Task: estimate the DFT-r2SCAN result for LaMgPdCu [R3m].
Answer: Drude plasma energy ħΩ_p 4.60 eV, Fermi velocity vF (rms) 5.52 ×10⁵ m/s, product of resistivity and mean free path 14.2 ×10⁻¹⁶ Ω m², lowest free-carrier plasma energy 3.15 eV, largest intraband plasma frequency 5.17 eV and resistivity–mean free path product along the best axis 11.5 ×10⁻¹⁶ Ω m²

Q: What does DFT-r2SCAN give for Hf3Pd2N [Cmmm]?
A: The enthalpy of formation is -1.01 eV atom⁻¹.

Task: estimate the DFT-PBEsol result for PdAu3 [I4/mmm].
Answer: ρ0λ along c 9.675 10⁻¹⁶ Ω m² and total energy with respect to the Pmm2 structure -35.94 meV per atom

Task: estimate the r2SCAN+U ΔSCF, scaled to measurement result for Li3LuBr6 [C2].
Answer: predicted lowest Ce³⁺ 4f → 5d excitation energy 3.44 eV

Task: estimate the r2SCAN+U result for Ac3CuMn2O9 [P-3m1].
Answer: computed band gap of the insulating spin channel 3.07 eV

Q: What does DFT-r2SCAN give for In14SnBi [P4/mmm]?
A: The reflectance at 450 nm is 87 %, the reflectance at 550 nm is 87 %, the reflectance at 633 nm is 87 % and the reflectance at 650 nm is 87 %.

Task: estimate the r2SCAN+U result for Li2MnF6 (lithium hexafluoromanganate(IV)) [P-3m1].
Answer: ∂Eg/∂p 9.5 meV/GPa, computed volume deformation potential of the band gap aV -0.52 eV, computed V(∂Eg^dir/∂V) -0.52 eV, fractional change in magnetic moment per fractional change in volume 0.07 and bulk modulus (K) 54.6 GPa

Q: What does DFT-r2SCAN give for Pb4Zr3TiO12 [Cm]?
A: The stiffness matrix element C11 is 183 GPa, the stiffness matrix element C12 is 72.2 GPa, the stiffness matrix element C13 is 106 GPa, the stiffness matrix element C22 is 237 GPa, the stiffness matrix element C23 is 99.8 GPa and the stiffness matrix element C33 is 160 GPa.

Q: What does DFT-HSE06 give for the (10-10) surface of HfZr2 [P6/mmm] (t_film = 8.6 Å) (remark: doubtful: it includes the strain energy of another functional's geometry)?
A: The E_surf is 2.18 J m⁻².

Q: What does DFT-PBEsol give for MnPt4Pd3 [I4/mmm]?
A: The lattice parameter a is 3.869 Å, the unit-cell edge length c is 15.56 Å, the density ρ is 16.46 g/cm3 and the average nearest-neighbor distance ⟨dNN⟩ is 2.718 Å.

Task: estimate the r2SCAN+U result for CaFeZrNbO7 [C2/c].
Answer: enthalpy of formation -3.07 eV atom⁻¹

Task: estimate the DFT-r2SCAN result for Nb2PdS5 [C2/m].
Answer: stiffness matrix element C44 23.0 GPa, stiffness matrix element C55 1.2 GPa, stiffness matrix element C66 33.2 GPa, stiffness matrix element C15 -1.4 GPa, stiffness matrix element C25 -0.4 GPa and stiffness matrix element C35 2.7 GPa